At the PET-MAD-S 1.6 (machine-learned potential) level, PtIrRh$_6$ (P4/nmm, no. 129) (2/2 SL) shows a bulk modulus of 256 GPa. According to GGA-PBEsol, Zn$_4$CdS$_3$Se$_2$ (I$\bar{4}$m2, no. 119) has an energy of formation of -0.71 eV per atom. At the r2SCAN meta-GGA level, Pd$_5$Te (C2/m, no. 12) shows a states at Fermi level with spin-orbit coupling of 0.53 per eV per atom. At the r2SCAN+rVV10 level, La3BiS6 (R-3) (at 600 K) shows a cubic forces at classical thermal displacements percent of harmonic of 27, a four phonon percent of heat carrying phonons scattering of 10 and a tunnelling percent of conductivity of 21. According to r2SCAN+rVV10, C7H6F2 (P21/c) has an electron density of states mass of 2.9 m_e, an effective density of conduction states at 300 K of 1.3e+20 per cm³, a distance to the next conduction band of 0.00 eV, a hole mass of 7.1 m_e, a hole density of states mass of 9.5 m_e and an effective density of valence states at 300 K of 7.3e+20 per cm³. According to PET-MAD-S 1.6 (machine-learned potential), CdCu$_4$Sc (F$\bar{4}$3m, no. 216) ((110) plane strained biaxially by +2.4%, remaining dimensions unchanged) has an energy relative to the unstrained cell of 11.65 meV/atom and a mean in-plane stress, positive in tension of 5.184 GPa. According to r2SCAN meta-GGA, Sc6Ir5Pd (Cmmm) has a spin polarisation at Fermi level of 14 %. At the r2SCAN with HSE06 band edges level, an interstitial hydrogen atom ($\mathrm{H_{i}}$) in BaGe$_2$O$_5$ (Cmce, no. 64) (in the growth limit that most favours this defect) (remark: further charges may be stable) shows a formation energy with Fermi level at valence band top (charge +1) of -2.39 eV and a formation energy with Fermi level at valence band top (charge -1) of 5.36 eV. At the HSE06 hybrid DFT level, BaPb2 (P-3m1) shows a lowest optical phonon at the zone centre (negative if imaginary) of 74.27 cm⁻¹. According to GGA-PBEsol, InPS$_3$ (Immm, no. 71) has an energy of formation of -0.27 eV per atom. According to r2SCAN+rVV10, HgGaAlSe4 (I-4) has a mean Bader charge (Hg) of 0.43 e, a mean Bader charge (Ga) of 1.08 e, a mean Bader charge (Al) of 2.21 e and a mean Bader charge (Se) of -0.93 e. According to r2SCAN with HSE06 band edges, a NiB/AlN(000$\bar{1}$) stack (remark: this method failed its lab check) has an electron barrier of 2.16 eV and a hole barrier of 3.45 eV. According to r2SCAN meta-GGA, Co$_2$SrSi$_2$ (Fddd, no. 70) has an elastic constant (C11) of 125 GPa, an elastic constant (C12) of 42.8 GPa, an elastic constant (C13) of 93.0 GPa, an elastic constant (C22) of 195 GPa, an elastic constant (C23) of 87.4 GPa and an elastic constant (C33) of 184 GPa. According to r2SCAN meta-GGA, Ba$_7$TiB$_6$O$_{18}$ (R$\bar{3}$, no. 148) has a mean Bader charge (Ba) of 1.63 e, a mean Bader charge (Ti) of 2.40 e, a mean Bader charge (B) of 2.39 e and a mean Bader charge (O) of -1.56 e. According to r2SCAN meta-GGA, CuCo (P3m1, no. 156) has a mean Bader charge (Co) of 0.02 e and a mean Bader charge (Cu) of -0.02 e. At the r2SCAN meta-GGA level, Ag$_2$CuSr$_3$As$_3$ (R32, no. 155) (-1% equibiaxial strain in (10$\bar{1}$0)) shows a volume of 24.0 Å³ per atom. According to r2SCAN+rVV10, PbSb2Te4 (R-3m) has a bulk modulus of 33 GPa. According to r2SCAN meta-GGA, Cu$_{10}$ScY (Pmmm, no. 47) has a mean Bader charge (Y) of 1.74 e, a mean Bader charge (Sc) of 1.65 e and a mean Bader charge (Cu) of -0.34 e. According to HSE06 hybrid DFT, Al substituting for Si at the WSi$_2$(110)/Si(001) interface (1.12×10¹⁴ cm⁻²) (remark: an idealized interface; the same calculation in r2SCAN failed its lab check) has an electron barrier of 0.75 eV and a hole barrier of 0.40 eV. According to r2SCAN meta-GGA, PtMgLiGe (F$\bar{4}$3m, no. 216) has a bulk modulus of 101 GPa. According to r2SCAN meta-GGA, IrPdF$_6$ (P$\bar{3}$1c, no. 163) has a mean electron mass of 22.00 electron masses. According to HSE12, ZnBr$_2$ (110) (I$\bar{4}$2d, no. 122) (8.2 Å thick film) has a computed band gap of 4.91 eV. At the r2SCAN+U level, CuSrP$_2$O$_7$ (P2$_1$/c, no. 14) shows a net moment of 0.00 μB per atom. At the r2SCAN+rVV10 level, Ac$_2$GeCl$_2$ (P$\bar{3}$m1, no. 164) (remark: without LO-TO splitting) shows a top optical phonon of 191 cm⁻¹. At the r2SCAN with spin–orbit coupling level, NiFe$_3$ (P2/m, no. 10) shows an orbital moments (spins along [1 0 −0.06], Ni) of 0.062 μB and an orbital moments (spins along b, Ni) of 0.050 μB. According to r2SCAN meta-GGA, V$_2$O$_5$ (Cc, no. 9) has a largest shear thickness coupling k2 of 11.2 %, a largest clamped film e31f of 0.62 C/m² and a largest harvesting figure of 2.3 GPa. According to r2SCAN+U+rVV10, CrInPbCl$_6$ (P312, no. 149) has a volume of 29.1 Å³ per atom. At the sX-LDA level, RuAl2 (Fddd) (+3.6% uniaxial strain along [010]) shows a computed smallest direct gap of 1.387 eV. At the r2SCAN meta-GGA level, Ga$_2$Rh$_4$CrAl (P4/mmm, no. 123) shows a density of states within about 0.4 eV of the Fermi level of 0.454 states/eV per atom, a shear modulus (Hill average) of 92.75 GPa, a Young's modulus (Hill average) of 242.3 GPa, a largest spin moment on one atom of 3.125 μB, a Poisson's ratio (Hill average) of 0.306 and a longitudinal speed of sound in a polycrystal of 5.853 km/s. According to GGA-PBEsol, Nb$_2$CaO$_4$ (Pbcm, no. 57) has an energy of formation of -2.78 eV per atom. At the GGA-PBEsol level, LuAlSi2O7 (C2) shows a static permittivity of 10.5. At the r2SCAN+rVV10 level, C$_{10}$H$_{22}$O$_4$SeSn$_2$ (P$\bar{1}$, no. 2) shows an energy above hull of 173 meV/atom, a cohesive energy of 4.15 eV/atom, a density of 2.26 g/cm³ and a formation energy with spin-orbit coupling of -0.316 eV/atom.